Q: What does r2SCAN give for LaOSe [Cmce]?
A: The E above hull is 29 meV atom⁻¹, the E_coh per atom is 5.94 eV atom⁻¹ and the theoretical density is 6.16 g/cm^3.

Task: estimate the r2SCAN result for ScYSi2O7 [#5] (at T = 600 K).
Answer: lattice thermal conductivity along the a axis 4.3 W m⁻¹ K⁻¹, b-axis lattice thermal conductivity 3.2 W m⁻¹ K⁻¹ and κ_lat (c axis) 3.9 W m⁻¹ K⁻¹

Task: estimate the r2SCAN result for HfBeO3 [#167] (temperature: 300).
Answer: lattice thermal conductivity along [001] at 300 K obtained by solving the BTE with r2SCAN force constants 19.19 W m⁻¹ K⁻¹ and κ_lat/α_linear (r2SCAN, 300 K) 7.03 MW/m

Q: What does HSE06 give for Ru2MgCa2 [#71]?
A: The computed VBM–CBM gap is 0.00 eV.

Q: What does r2SCAN give for Rb2GeW3O12 [#5]?
A: The volume is 14.6 Å³ per atom.

Task: estimate the PBEsol result for the (010) surface of Sc6GeS5 [C2/m] (11.0 Å film).
Answer: average DOS within approximately ±0.2 eV of the Fermi level 0.535 states/eV per atom

Task: estimate the r2SCAN result for the (001) surface of Zr2NbSe [P4/nmm].
Answer: WF 4.02 eV

Task: estimate the r2SCAN result for Be11GeSe12 [#162] (remark: the magnetic order is undecided).
Answer: magnetic moment 0.03 μB per atom

Q: What does r2SCAN give for Ga5Rh6Y [#65]?
A: The shear modulus of elasticity is 53.1 GPa, the E is 145 GPa, the Poisson's ratio σ is 0.37, the theoretical density is 10.1 g/cm^3, the inverse volume compressibility is 184 GPa and the universal anisotropy index A^U is 2.6.

Task: estimate the r2SCAN result for IrCo2 [#12].
Answer: maximum ρλ over the transport axes 8.42 ×10⁻¹⁶ Ω m² and spin polarisation of the current 16 %

Q: What does PBEsol give for NiIr2Ba [#160]?
A: The C13 is 18.33 GPa, the C33 is 143.6 GPa, the C44 is 10.71 GPa and the Poisson's ratio (Voigt–Reuss–Hill average) is 0.329.

Task: estimate the r2SCAN result for FeMg14Y [#38].
Answer: mean Bader charge on magnesium atoms 0.31 e and mean Bader charge on iron atoms -3.80 e

Task: estimate the r2SCAN result for Al6NiY [#123].
Answer: bulk modulus B0 95 GPa

Q: What does r2SCAN give for the (10-11) AlCaSiH surface [#156] (top layer H, then Al and, on the other side, top layer Si, then Ca)?
A: The γ_avg is 1.25 J/m² and the mean tensile surface stress averaged over in-plane directions is 0.3 N/m.

Q: What does r2SCAN give for Au2Sb [#63]?
A: The elastic stiffness C44 is 11.2 GPa, the elastic stiffness C55 is 14.6 GPa and the elastic stiffness C66 is 32.5 GPa.

Task: estimate the Tersoff (force field) result for SiGe [#187] (biaxially strained by -0.5% in the (0001) plane).
Answer: volume 21.1 Å³ per atom

Q: What does r2SCAN give for Ta3AlN [Cmcm]?
A: The magnitude of CQ(N) is 0.678 MHz and the highest N NQR frequency is 0.638 MHz.

Q: What does r2SCAN+rVV10 with HSE06 band edges give for the orthorhombic perovskite BaTiO3 (100)/K3P (0001) heterojunction?
A: The hole barrier from BaTiO3 into K3P is -3.08 eV and the electron barrier from K3P into BaTiO3 is -0.44 eV.

Task: estimate the r2SCAN result for Ru7Nb4Ge6 [#229].
Answer: mean Nb Bader volume 13.6 Å3, mean Ru Bader volume 16.2 Å3 and mean Ge Bader volume 14.8 Å3

Task: estimate the r2SCAN result for LaAuZn2 [Cmcm].
Answer: maximum ρλ over the transport axes 19.0 ×10⁻¹⁶ Ω m²

Task: estimate the HSE06 result for nickel at the cadmium position in CdAg2SiSe2S2 [#5].
Answer: trap level Et − Ev (0/-) 1.19 eV and trap depth Ec − Et (0/-) 0.53 eV

Q: What does G0W0@r2SCAN give for Cd3Si2I6F8 [#147] (start: r²SCAN)?
A: The smallest vertical quasi-particle gap at the G₀W₀ level with an r²SCAN reference is 4.56 eV and the difference between the direct and fundamental band gaps (G0W0 from r2SCAN) is 0.21 eV.

Task: estimate the vdW-DF-cx result for AlAgPdHf [#216] (at the lattice parameters of HfPdAgIn).
Answer: average DOS within approximately ±0.2 eV of the Fermi level 0.425 states/eV per atom and average Fermi velocity 5.184 10⁵ m/s

Q: What does r2SCAN give for UBaO4 [#57] (at T = 600 K)?
A: The lattice thermal conductivity along the a axis is 1.2 W m⁻¹ K⁻¹, the b-axis lattice thermal conductivity is 1.7 W m⁻¹ K⁻¹ and the κ_lat (c axis) is 1.9 W m⁻¹ K⁻¹.